According to r²SCAN+U, monoclinic NaCu₄O₉P₂Cl (P2₁/c, No. 14) has a field gradient Vzz (Na) of -1.62 ×10²¹ V/m², a field gradient's asymmetry (Na) of 0.24, a quadrupole coupling size (Na) of 4.07 MHz, a highest NQR line (Na) of 2.06 MHz, a field gradient Vzz (Cl) of -5.96 ×10²¹ V/m² and a field gradient's asymmetry (Cl) of 0.25.
At the r²SCAN+rVV10 level, tetragonal AlAgSiSe₄ (I4̄, No. 82) shows a field gradient Vzz (Si) of 0.77 ×10²¹ V/m², a field gradient's asymmetry (Si) of 0.00, a field gradient Vzz (Se) of 23.4 ×10²¹ V/m² and a field gradient's asymmetry (Se) of 0.77.